Task: estimate the PBEsol result for tetragonal CrCaS2 (space group P4/nmm).
Answer: cell volume 161.4 Å³ and number of atoms in the cell 8

Task: estimate the vdW-DF-cx result for A15 PdTi3.
Answer: unit cell volume (8 atoms) 125.7 Å³

Q: What does r2SCAN give for orthorhombic AlRu2La2 (space group Immm)?
A: The volume of the conventional unit cell (10 atoms) is 219.3 Å³ and the volume per atom is 21.93 Å³.

Task: estimate the vdW-DF-cx result for monoclinic NbOBrCl (space group C2).
Answer: cell volume 346.1 Å³ and number of formula units Z 4

Q: What does PET-OMAD-S+D3(BJ) (machine-learned potential) give for 1T-HfS2 (space group P-3m1)?
A: The volume of the unit cell is 60.77 Å³, the number of formula units Z is 1 and the volume per atom is 20.25 Å³.

Task: estimate the SevenNet-0 (machine-learned potential) result for tetragonal AlGaP2 (space group P-4m2).
Answer: conventional cell volume 83.54 Å³, number of formula units Z 1 and volume per atom 20.89 Å³

Task: estimate the PET-OMat-S (machine-learned potential) result for rhombohedral Ru3Nb2Ge2 (space group R3m).
Answer: cell volume V (hexagonal axes) 340.9 Å³ and number of formula units Z 3

Task: estimate the r2SCAN result for K2GePoO6 (space group R3).
Answer: volume of the conventional unit cell (hexagonal axes) 453.6 Å³ and number of formula units Z 3